Mg2Co2Al (Immm); r2SCAN meta-GGA; partial DOS of Co 3d states at E_F per eV and Co atom 0.48; partial DOS of Al 3p states at E_F per eV and Al atom 0.41
CdNiSn2N4 (P222_1), (2+2) SL; SevenNet-l3i5 (machine-learned potential); heat of formation 0.3 eV atom⁻¹
LiCo2O4 (P2/m), T = 300 K; r2SCAN+U; force from third-order IFCs as % of that from second-order IFCs at classical thermal displacements 13; 100 × τ_4ph⁻¹/τ_total⁻¹ for heat-carrying modes 18; Wigner coherence term as a percentage of total κ_L 2
Ba2WS5 (I4mm); r2SCAN+rVV10; calculated band-gap energy 0.7 eV